When Zr2VFe3 in R-3m (at 16 GPa) is calculated with OFR2, the density of states within about 0.2 eV of the Fermi energy is 0.828 states/eV per atom, the spin polarization near the Fermi level is -20.36 % and the largest single-site spin moment (m_max) is 0.853 Bohr magnetons.
We ran r2SCAN+U+rVV10 on V2O5H2 in C2/m and found that its E_hull is 46 meV/atom and its density ρ is 3.58 g cm⁻³.
We ran r2SCAN on Ga3Ca7N2 in Cmmm (remark: metallic, and in good metals electrons carry most of the heat) and found that its ratio of bulk modulus to shear modulus is 1.38, its v_l is 5.57 km/s, its transverse acoustic velocity is 3.38 km/s, its v_m is 3.73 km/s, its T_D is 390 K and its minimum lattice thermal conductivity κ_min is 0.85 W/(m·K).
We ran r2SCAN on Ti3Pt4Cu in Pmma and found that its density of states at the Fermi level with spin-orbit coupling is 0.46 per eV per atom and its cohesive energy including spin-orbit coupling is 5.66 eV/atom.
When Zn5Pd4Nb in P4/mmm is calculated with r2SCAN (remark: metallic, and in good metals electrons carry most of the heat), the ratio of bulk modulus to shear modulus is 3.16, the v_l is 4.81 km/s, the transverse acoustic velocity is 2.27 km/s, the v_m is 2.55 km/s, the T_D is 313 K and the minimum lattice thermal conductivity κ_min is 0.88 W/(m·K).
We ran r2SCAN+rVV10 on InV3Sb5 in P6/mmm and found that its unscreened Drude plasma energy is 2.68 eV, its lowest plasmon excitation energy is 15.55 eV, its total solar absorptance of an opaque surface is 47 %, its luminous transmittance T_lum for a 10 nm thin film is 26 % and its avg. Im ε_inter for λ from 800 to 2500 nm is 32.
We ran HSE06 on a substitutional Se impurity at the P site in InP and found that its total magnetic moment in charge state +1 is 0 Bohr magnetons.
When RhHf2Ge2 in P4/mbm is calculated with r2SCAN, the occupation n_5d per Hf atom is 3.1, the band center ε_5d − E_F of occupied Hf states is -2.79 eV, the occupation n_4d per Rh atom is 8.3, the band center ε_4d − E_F of occupied Rh states is -3.11 eV, the occupation n_4s per Ge atom is 1.2 and the band center ε_4s − E_F of occupied Ge states is -9.98 eV.
When Ni2CaO4 in Cmcm is calculated with r2SCAN+U, the mean Bader atomic volume of calcium is 10.3 Å3, the mean Bader atomic volume of nickel is 7.8 Å3 and the mean Bader atomic volume of oxygen is 10.9 Å3.
When IGZO(11-20) with a ZnPdF6(01-12) overlayer is calculated with r2SCAN+rVV10, the separation work is 0.75 J m-2, the shortest interatomic distance across the interface is 1.84 Å and the interfacial dipole is 1.42 eV.
When Sb-121 Mossbauer data on Sb8Se9 in R-3m is calculated with r2SCAN+rVV10, the ⟨δ⟩ relative to InSb is -6.10 mm/s.
We ran r2SCAN+rVV10 on Ra2Ca2P2O in I4/mmm and found that its calculated smallest direct gap including spin–orbit coupling (SOC) is 0.71 eV.